Calculated properties

r²SCAN run on ordered BaZr0.5Ti0.5N2 [P4mm] (remark: signs depend on the cell's orientation) finished: SHG tensor component d33 = -20.7 pm/V, SHG tensor component d31 = -18.9 pm/V
r²SCAN run on Bi2MgHfO6 [R3] (remark: signs depend on the cell's orientation) finished: SHG tensor component d31 = -7.78 pm/V, SHG tensor component d22 = -3.91 pm/V, SHG tensor component d33 = -3.66 pm/V, SHG tensor component d11 = -1.39 pm/V